Crystal, Space group, Method, Remark, Result
NiCu3Al6, "P3m1, no. 156", PBEsol, without LO-TO splitting, ω_max(Γ) 376 cm^-1
LaPdGa2Ge, "Imm2, no. 44", r2SCAN, -, R(450 nm) 57 %; R(550 nm) 55 %; R(633 nm) 54 %; R(650 nm) 54 %